Simulation summary

1. monoclinic HfO2 (P21/c), Ba on Hf's site next to Sc on Hf's site: r²SCAN (remark: the host may rearrange around Ba_Hf–Sc_Hf(-1)) (3-/-) level relative to the valence band maximum 1.31 eV
2. RhIr$_2$Sn$_4$ (C2/m, #12): r²SCAN imaginary part of the dielectric constant due to interband transitions at 0.5 eV 29, imaginary part of the dielectric constant due to interband transitions at 0.75 eV 25, imaginary part of the dielectric constant due to interband transitions at 1 eV 24, imaginary part of the dielectric constant due to interband transitions at 1.25 eV 18, imaginary part of the dielectric constant due to interband transitions at 1.5 eV 21, imaginary part of the dielectric constant due to interband transitions at 2 eV 17
3. Cr2PaSbO8 (I-4m2): r²SCAN+U shifted to the HSE06 gap theoretical absorption onset relative to the band gap 0.16 eV, optical absorption edge at 10 μm⁻¹ (direct transitions only) 2.29 eV, optical absorption coefficient for vertical transitions at a wavelength of 589 nm 8.8 per μm, photovoltaic efficiency limit of a 0.5 μm film from direct optical transitions 25.4 %
4. Ir2CrSi (I4/mmm): r²SCAN with spin–orbit coupling magnetocrystalline anisotropy energy per unit volume -15.6 MJ/m³, magneto-crystalline anisotropy energy E$_{MCA}$ -5.2 meV per magnetic atom
5. (H3O)2UF6 (C2/m, monoclinic): r²SCAN+rVV10 shifted to the HSE06 gap index of refraction at 589 nm along a principal axis tilted 29° from a 1.42, index of refraction along b at a wavelength of 589 nm 1.45, refractive index at 589 nm at 46° to the c axis 1.48
6. SrPdIn$_2$ (Cmcm, #63), $\mathrm{V_{Sr}}^{×}$ center, Sr-rich: r²SCAN formation energy before relaxation 2.61 eV, net magnetic moment change Δμ 0.0 Bohr magnetons
7. Ca$_2$GeTe$_3$ (P-3m1, #164): PET-OMAD-S (machine-learned potential) elastic constant C$_{44}$ 38.24 GPa, Voigt-Reuss-Hill Poisson ratio ν$_{VRH}$ 0.226, isotropic aggregate V$_P$ 3.897 km/s, isotropic aggregate V$_S$ 2.320 km/s, elastic-constant Debye temperature T$_D$ 247.2 K
8. Tl$_2$PbRh$_2$O$_6$ (C2/m, #12): HSE06 theoretical electronic band gap 1.79 eV